DFT results

| Formula | Space group | Case | Theory | Lowest zone-centre optic mode frequency (negative when imaginary) [cm^-1] |
|---|---|---|---|---|
| VRuIrGa | F-43m | at 3 GPa | MACE-MPA-0 (machine-learned potential) | 170.8 |